When Al$_{5}$Ga$_{6}$Y (space group #65) is calculated with DFT-r2SCAN, the n(Y 4d) per atom summed over filled states is 2.4, the yttrium 4d band centre (filled states only, Fermi level at zero) is -2.67 eV, the n(Ga 4s) per atom summed over filled states is 1.2, the gallium 4s band centre (filled states only, Fermi level at zero) is -5.72 eV, the n(Ga 4p) per atom summed over filled states is 2.0 and the gallium 4p band centre (filled states only, Fermi level at zero) is -4.01 eV.

When La3Rh2Pd2Ge4 (space group Immm) is calculated with DFT-r2SCAN, the n(La 5d) per atom summed over filled states is 2.0, the lanthanum 5d band centre (filled states only, Fermi level at zero) is -2.54 eV, the n(La 4f) per atom summed over filled states is 0.2, the lanthanum 4f band centre (filled states only, Fermi level at zero) is -1.88 eV, the n(Rh 4d) per atom summed over filled states is 8.3 and the rhodium 4d band centre (filled states only, Fermi level at zero) is -2.96 eV.

We ran r2SCAN+rVV10 on RbAlThTe4 (space group P21/m) and found that its n(Rb 4p) per atom summed over filled states is 6.0, its centroid of the occupied Rb 4p PDOS (E$_{VBM}$ = 0) is -11.45 eV, its n(Al 3p) per atom summed over filled states is 1.9, its n(Th 6d) per atom summed over filled states is 2.3, its n(Th 5f) per atom summed over filled states is 0.6 and its centroid of the occupied Th 5f PDOS (E$_{VBM}$ = 0) is -1.50 eV.

When Ta$_{3}$ScCa$_{4}$N$_{8}$ (space group #166) is calculated with DFT-r2SCAN, the n(Sc 3d) per atom summed over filled states is 1.4, the scandium 3d band centre (filled states only, Fermi level at zero) is -4.18 eV, the n(Ta 5d) per atom summed over filled states is 2.9, the tantalum 5d band centre (filled states only, Fermi level at zero) is -4.94 eV, the n(N 2p) per atom summed over filled states is 4.4 and the nitrogen 2p band centre (filled states only, Fermi level at zero) is -4.35 eV.

We ran r2SCAN+rVV10 on Mo2TeSeS2 (space group P3m1) and found that its n(Se 4p) per atom summed over filled states is 4.2, its selenium 4p band centre (filled states only, Fermi level at zero) is -3.97 eV, its n(S 3p) per atom summed over filled states is 4.3 and its sulfur 3p band centre (filled states only, Fermi level at zero) is -4.47 eV.

We ran DFT-r2SCAN on Bi$_{2}$WO$_{6}$ (bismuth tungstate) (space group #136) and found that its n(O 2p) per atom summed over filled states is 4.9 and its centroid of the occupied O 2p PDOS (E$_{VBM}$ = 0) is -3.24 eV.

When Ga$_{3}$Zn$_{3}$Nb (space group #166) is calculated with DFT-r2SCAN, the n(Nb 4d) per atom summed over filled states is 5.0, the niobium 4d band centre (filled states only, Fermi level at zero) is -2.58 eV, the n(Zn 3d) per atom summed over filled states is 10, the zinc 3d band centre (filled states only, Fermi level at zero) is -7.80 eV, the n(Ga 4s) per atom summed over filled states is 1.1 and the gallium 4s band centre (filled states only, Fermi level at zero) is -7.12 eV.

When Rh$_{2}$TiHf (space group #63) is calculated with DFT-r2SCAN, the n(Hf 5d) per atom summed over filled states is 2.9, the hafnium 5d band centre (filled states only, Fermi level at zero) is -3.05 eV, the n(Ti 3d) per atom summed over filled states is 2.7, the titanium 3d band centre (filled states only, Fermi level at zero) is -2.39 eV, the n(Rh 4d) per atom summed over filled states is 8.3 and the rhodium 4d band centre (filled states only, Fermi level at zero) is -3.27 eV.

We ran r2SCAN+rVV10 on KPb2(CO3)2F (space group P63/mmc) and found that its n(K 3p) per atom summed over filled states is 6.0, its centroid of the occupied K 3p PDOS (E$_{VBM}$ = 0) is -11.11 eV, its n(Pb 6s) per atom summed over filled states is 1.9, its centroid of the occupied Pb 6s PDOS (E$_{VBM}$ = 0) is -5.15 eV, its n(Pb 6p) per atom summed over filled states is 0.9 and its centroid of the occupied Pb 6p PDOS (E$_{VBM}$ = 0) is -3.47 eV.

When Ga$_{3}$ZnON$_{3}$ (space group #1) is calculated with DFT-r2SCAN, the n(O 2p) per atom summed over filled states is 5.0, the oxygen 2p band centre (filled states only, Fermi level at zero) is -5.86 eV, the n(N 2p) per atom summed over filled states is 4.4 and the nitrogen 2p band centre (filled states only, Fermi level at zero) is -4.08 eV.

When RuV$_{8}$Nb$_{3}$ (space group #160) is calculated with DFT-r2SCAN, the n(Nb 4d) per atom summed over filled states is 4.2, the niobium 4d band centre (filled states only, Fermi level at zero) is -1.84 eV, the n(V 3d) per atom summed over filled states is 4.0, the vanadium 3d band centre (filled states only, Fermi level at zero) is -1.53 eV, the n(Ru 4d) per atom summed over filled states is 7.2 and the ruthenium 4d band centre (filled states only, Fermi level at zero) is -2.59 eV.

We ran r2SCAN+U on SnCrGaO$_{6}$ (space group #102) and found that its n(Ga 4s) per atom summed over filled states is 0.5, its gallium 4s band centre (filled states only, Fermi level at zero) is -6.36 eV, its n(Ga 4p) per atom summed over filled states is 0.7, its gallium 4p band centre (filled states only, Fermi level at zero) is -4.33 eV, its n(Cr 3d) per atom summed over filled states is 3.9 and its chromium 3d band centre (filled states only, Fermi level at zero) is -3.83 eV.

We ran r2SCAN+rVV10 on Ba$_{4}$GeBr$_{3}$ (space group #13) and found that its n(Br 4p) per atom summed over filled states is 5.8 and its bromine 4p band centre (filled states only, Fermi level at zero) is -6.13 eV.

When double perovskite TiMnLa$_{2}$O$_{6}$ is calculated with r2SCAN+U, the n(Ti 3d) per atom summed over filled states is 1.9, the centroid of the occupied Ti 3d PDOS (E$_{VBM}$ = 0) is -4.33 eV, the n(O 2p) per atom summed over filled states is 4.9 and the centroid of the occupied O 2p PDOS (E$_{VBM}$ = 0) is -3.45 eV.

When TaV3C (space group Pnma) is calculated with DFT-r2SCAN, the n(Ta 5d) per atom summed over filled states is 4.0, the tantalum 5d band centre (filled states only, Fermi level at zero) is -2.17 eV, the n(V 3d) per atom summed over filled states is 4.0, the vanadium 3d band centre (filled states only, Fermi level at zero) is -1.79 eV, the n(C 2p) per atom summed over filled states is 3.5 and the carbon 2p band centre (filled states only, Fermi level at zero) is -4.35 eV.

We ran r2SCAN+rVV10 on InCe$_{3}$Tl$_{3}$S$_{8}$ (space group #166) and found that its n(In 5s) per atom summed over filled states is 0.9, its indium 5s band centre (filled states only, Fermi level at zero) is -6.39 eV, its n(In 5p) per atom summed over filled states is 1.5, its n(S 3p) per atom summed over filled states is 4.6 and its sulfur 3p band centre (filled states only, Fermi level at zero) is -2.57 eV.

When Mn$_{2}$TlCl$_{5}$ (space group #63) is calculated with r2SCAN+U+rVV10, the n(Tl 6s) per atom summed over filled states is 2.0, the centroid of the occupied Tl 6s PDOS (E$_{VBM}$ = 0) is -2.87 eV, the n(Tl 6p) per atom summed over filled states is 0.8, the n(Mn 3d) per atom summed over filled states is 5.2, the centroid of the occupied Mn 3d PDOS (E$_{VBM}$ = 0) is -2.87 eV and the n(Cl 3p) per atom summed over filled states is 5.6.

When RuCoLa$_{6}$ (space group #148) is calculated with DFT-r2SCAN, the n(Ru 4d) per atom summed over filled states is 7.4 and the ruthenium 4d band centre (filled states only, Fermi level at zero) is -2.30 eV.

We ran DFT-r2SCAN on PtY$_{4}$Se$_{3}$ (space group #65) and found that its n(Y 4d) per atom summed over filled states is 2.1, its yttrium 4d band centre (filled states only, Fermi level at zero) is -3.16 eV, its n(Pt 5d) per atom summed over filled states is 8.9, its platinum 5d band centre (filled states only, Fermi level at zero) is -3.68 eV, its n(Se 4p) per atom summed over filled states is 4.7 and its selenium 4p band centre (filled states only, Fermi level at zero) is -4.68 eV.

When C$_{28}$H$_{28}$Br$_{2}$N$_{4}$O$_{10}$Zn (space group #2) is calculated with r2SCAN+rVV10, the n(N 2p) per atom summed over filled states is 3.6, the centroid of the occupied N 2p PDOS (E$_{VBM}$ = 0) is -5.53 eV, the n(H 1s) per atom summed over filled states is 0.6, the centroid of the occupied H 1s PDOS (E$_{VBM}$ = 0) is -6.63 eV, the n(Zn 3d) per atom summed over filled states is 10 and the centroid of the occupied Zn 3d PDOS (E$_{VBM}$ = 0) is -4.61 eV.

When Al$_{9}$Ga$_{2}$Ag (space group #123) is calculated with DFT-r2SCAN, the n(Al 3p) per atom summed over filled states is 2.0 and the aluminum 3p band centre (filled states only, Fermi level at zero) is -4.41 eV.

When AcTlGeS$_{4}$ (space group #11) is calculated with r2SCAN+rVV10, the n(Tl 6s) per atom summed over filled states is 1.9, the centroid of the occupied Tl 6s PDOS (E$_{VBM}$ = 0) is -3.63 eV, the n(Tl 6p) per atom summed over filled states is 0.8, the n(Ac 6d) per atom summed over filled states is 1.7, the n(Ac 5f) per atom summed over filled states is 0.5 and the centroid of the occupied Ac 5f PDOS (E$_{VBM}$ = 0) is -3.01 eV.

We ran DFT-r2SCAN on Tl$_{3}$Dy (space group #221) and found that its n(Dy 5d) per atom summed over filled states is 2.2, its dysprosium 5d band centre (filled states only, Fermi level at zero) is -2.16 eV, its n(Tl 6s) per atom summed over filled states is 1.4, its thallium 6s band centre (filled states only, Fermi level at zero) is -6.30 eV, its n(Tl 6p) per atom summed over filled states is 1.8 and its thallium 6p band centre (filled states only, Fermi level at zero) is -2.92 eV.

When BiCa$_{2}$Rb$_{2}$P (space group #99) is calculated with r2SCAN+rVV10, the n(Rb 4p) per atom summed over filled states is 6.0, the centroid of the occupied Rb 4p PDOS (E$_{VBM}$ = 0) is -11.81 eV, the n(Bi 6s) per atom summed over filled states is 1.8, the centroid of the occupied Bi 6s PDOS (E$_{VBM}$ = 0) is -9.16 eV, the n(Bi 6p) per atom summed over filled states is 4.9 and the centroid of the occupied Bi 6p PDOS (E$_{VBM}$ = 0) is -0.53 eV.